Calculated properties

monoclinic AlIn2N4Sc in P2/m by r2SCAN -> unit cell volume 90.47 Å³, number of atoms in the cell 8
Se in C2/m by PBE+D3 -> unit cell volume (6 atoms) 135.2 Å³, volume per atom 22.54 Å³